DFT results

Within rev-vdW-DF2, Na2WO4 in Fd-3m is found to have a unit cell volume (Z = 8) of 763.8 Å³ and a volume per atom of 13.64 Å³.
AuAgZn2 in Fm-3m was studied in BLYP, where its cell volume (16 atoms) equals 279.6 Å³.